{"formula": "MgHg2Cl6", "sg": "C2/m", "xc": "rVV10", "unit cell volume (18 atoms) [Å³]": 452.0}
{"formula": "Sn", "sg": "Pm-3m", "xc": "PBEsol", "unit cell volume [Å³]": 27.72, "number of atoms in the cell": 1, "volume per atom [Å³]": 27.72}
{"formula": "CsRbTl₂F₄", "sg": "P2/m", "xc": "r²SCAN", "unit cell volume [Å³]": 185.0, "number of formula units Z": 1, "volume per atom [Å³]": 23.13}
{"formula": "YOTeI", "sg": "P4/nmm", "xc": "r2SCAN+rVV10", "unit cell volume (8 atoms) [Å³]": 213.1}
{"formula": "In₈As₃Sb₅", "sg": "C222", "xc": "PBEsol", "unit cell volume [Å³]": 801.8, "number of formula units Z": 2}
{"formula": "rock-salt thorium monocarbide", "xc": "r2SCAN+SOC", "unit cell volume [Å³]": 153.2, "number of atoms in the cell": 8, "volume per atom [Å³]": 19.15}
{"formula": "ferric sulfate", "sg": "R3̄", "xc": "r2SCAN+U", "unit cell volume (hexagonal axes) [Å³]": 1320, "number of atoms in the cell": 102, "volume per atom [Å³]": 12.94}
{"formula": "Cd₂ZnS₃", "sg": "Imm2", "xc": "r2SCAN+rVV10", "unit cell volume (12 atoms) [Å³]": 275.4}
{"formula": "Mg₃IrO₆", "sg": "R3̄", "xc": "r²SCAN", "unit cell volume (hexagonal axes) [Å³]": 645.8, "number of atoms in the cell": 60}
{"formula": "BaLa₂Cu₂ZnSb₄", "sg": "I4̄2d", "xc": "r2SCAN+rVV10", "unit cell volume (40 atoms) [Å³]": 1013}
{"formula": "BeCd₃STe₃", "sg": "P3m1", "xc": "PBEsol", "unit cell volume (Z = 1) [Å³]": 232.2}
{"formula": "CuGeAsTe", "sg": "P2₁/c", "xc": "r2SCAN+rVV10", "unit cell volume [Å³]": 385.9, "number of atoms in the cell": 16, "volume per atom [Å³]": 24.12}
{"formula": "Rb2PbGeCl6", "sg": "Pc", "xc": "r²SCAN", "unit cell volume (20 atoms) [Å³]": 641.8}
{"formula": "Ti₄W₂AlSn", "sg": "R3̄m", "xc": "optB86b-vdW", "unit cell volume (hexagonal axes) [Å³]": 392.0, "number of atoms in the cell": 24}
{"formula": "SnHg₃S₄", "sg": "P4̄3m", "xc": "r²SCAN", "unit cell volume [Å³]": 222.6, "number of formula units Z": 1}
{"formula": "BaZrN2", "sg": "P4/nmm", "xc": "r²SCAN", "unit cell volume (Z = 2) [Å³]": 146.1}
{"formula": "ThTaN3", "sg": "R3c", "xc": "r²SCAN", "unit cell volume (hexagonal axes, 30 atoms) [Å³]": 397.8}
{"formula": "Fe₂RuZnN", "sg": "P4/mmm", "xc": "r²SCAN", "unit cell volume (5 atoms) [Å³]": 57.90}
{"formula": "Zn4S3Se", "sg": "Pmm2", "xc": "PBEsol", "unit cell volume [Å³]": 159.7, "number of atoms in the cell": 8}
{"formula": "CsCo₂P₂", "sg": "I4/mmm", "xc": "vdW-DF3-opt1", "unit cell volume [Å³]": 189.3, "number of atoms in the cell": 10}
{"formula": "demicheleite-(I) (bismuth sulfoiodide)", "xc": "r2SCAN+rVV10", "unit cell volume (12 atoms) [Å³]": 370.3}
{"formula": "Zn₂Sn₂AsBiSb₂", "sg": "C2", "xc": "r2SCAN+D3(BJ)+SOC", "unit cell volume [Å³]": 481.6, "number of atoms in the cell": 16}
{"formula": "Hf3N2", "sg": "Immm", "xc": "r2SCAN+rVV10", "unit cell volume [Å³]": 138.3, "number of atoms in the cell": 10, "volume per atom [Å³]": 13.83}
{"formula": "Ta₅Ge₃", "sg": "P6₃/mcm", "xc": "r²SCAN", "unit cell volume [Å³]": 265.6, "number of formula units Z": 2}